At the HSE06 level, C₅H₆N₄O in P2₁/c shows a calculated direct gap Eg^dir of 3.58 eV and a calculated band gap with SOC of 3.51 eV.
According to r2SCAN+rVV10, KBaCrS₄ in P2₁/m has a plasma energy ħω_p of 0.68 eV, an rms band velocity at the Fermi level of 1.19 ×10⁵ m/s, a ρ·λ of 138 ×10⁻¹⁶ Ω m², a lowest plasma frequency ωp of 0.45 eV, a Drude plasma energy (maximum over directions) of 0.95 eV and a ρλ product along the best axis of 75.1 ×10⁻¹⁶ Ω m².